First-principles data

Q: What does r²SCAN give for Zr5Nb in #189?
A: The ΔE_hull is 106 meV per atom, the cohesive energy per atom is 5.71 eV/atom, the Fermi-level density of states is 1.30 per eV per atom, the bare electronic specific heat coefficient γ is 18.42 mJ/(mol K²) and the ρ is 6.75 g/cm^3.

Task: estimate the r²SCAN result for WMnPt4 in P4/mmm.
Answer: ΔE_hull 43 meV per atom, cohesive energy per atom 6.08 eV/atom, Fermi-level density of states 0.50 per eV per atom, bare electronic specific heat coefficient γ 7.14 mJ/(mol K²), ρ 18.71 g/cm^3 and formation enthalpy with spin-orbit coupling -0.405 eV/atom

Q: What does r²SCAN give for Ni7Pt3 in C2/m?
A: The ΔE_hull is 5 meV per atom, the cohesive energy per atom is 5.05 eV/atom, the Fermi-level density of states is 1.12 per eV per atom, the bare electronic specific heat coefficient γ is 26.5 mJ/(mol K²), the ρ is 13.61 g/cm^3 and the formation enthalpy with spin-orbit coupling is -0.090 eV/atom.
Experimentally, Pt0.3Ni0.7 (alloy, Fm-3m) has a formation enthalpy of -7.811 kJ/mol (298 K, solid solution, from solid Pt and Ni).

Task: estimate the r²SCAN result for Cs2TlF6 in #225.
Answer: ΔE_hull 73 meV per atom, cohesive energy per atom 3.20 eV/atom, Fermi-level density of states 0.84 per eV per atom, bare electronic specific heat coefficient γ 17.82 mJ/(mol K²), ρ 5.02 g/cm^3 and formation enthalpy with spin-orbit coupling -2.218 eV/atom

Task: estimate the r²SCAN result for LaGa2Al in #63.
Answer: ΔE_hull 62 meV per atom, cohesive energy per atom 3.91 eV/atom, Fermi-level density of states 0.29 per eV per atom, bare electronic specific heat coefficient γ 2.72 mJ/(mol K²) and ρ 5.80 g/cm^3

Task: estimate the r²SCAN result for Ba2Mg6Al in #12.
Answer: ΔE_hull 79 meV per atom, cohesive energy per atom 2.03 eV/atom, Fermi-level density of states 0.58 per eV per atom, bare electronic specific heat coefficient γ 12.24 mJ/(mol K²) and ρ 2.78 g/cm^3

Q: What does r²SCAN give for MnPd3In2 in P4/mmm?
A: The ΔE_hull is 27 meV per atom, the cohesive energy per atom is 3.93 eV/atom, the Fermi-level density of states is 0.37 per eV per atom, the bare electronic specific heat coefficient γ is 5.28 mJ/(mol K²) and the ρ is 10.05 g/cm^3.

Q: What does r²SCAN give for Cu5As in #189?
A: The ΔE_hull is 47 meV per atom, the cohesive energy per atom is 3.68 eV/atom, the Fermi-level density of states is 0.35 per eV per atom, the bare electronic specific heat coefficient γ is 4.98 mJ/(mol K²) and the ρ is 8.85 g/cm^3.